Calculated properties

crystal; symmetry; system; theory; remark; surface energy [J/m^2]; experiment
ZnI3 (10-1) surface; C2; -; r²SCAN; -; 0.14; -
ZrMoN2 (100) surface; P4/mmm; -; r²SCAN; perhaps lowered by a distortion; 1.96; -
AgBi7O8Cl8; P4mm; (102) surface; r²SCAN+rVV10; -; 0.50; -
PtCu2Al (100) surface; I-4m2; 3.7-Å-thick slab; r²SCAN; -; 1.77; -
Mg2InSbTe2; P63mc; (11-20) surface; r²SCAN+rVV10; -; 0.49; -
NaSr3SbO6; C2; (111) surface; r²SCAN; perhaps lowered by a distortion; 0.69; -
MnBiO4 (010) surface; Cmmm; 6.7-Å-thick slab; GGA-PBEsol; -; 0.59; -
YFe3Al2 (010) surface; Cmmm; -; r²SCAN; -; 1.87; -
CaYAl (413) surface; P6_3/mmc; -; r²SCAN; -; 0.95; -
Zr6NiBi2 (10-10) surface; P-62m; spin polarization neglected; r²SCAN; -; 1.38; -
D022 HfGa3; I4/mmm; (112) surface, ending in HfGa3 over HfGa3; r²SCAN; -; 1.37; -
aragonite calcium carbonate (211) surface; -; -; r²SCAN+rVV10; -; 0.76; CaCO3 (R-3c): surface energy = 0.23 J/m² (experimental)
RbAu (rubidium auride); F-43m; (110)-oriented surface; r²SCAN+rVV10; -; 0.15; -
Cd3Si2Se6 (10-12) surface; P-31c; -; r²SCAN+rVV10; -; 0.46; -
LiCaY3GeS4 (20-3) surface; Cm; -; r²SCAN; may be polar; 0.62; -
sulvanite-type Cu3NbTe4 (111) surface; -; -; r²SCAN; may be polar; 0.57; -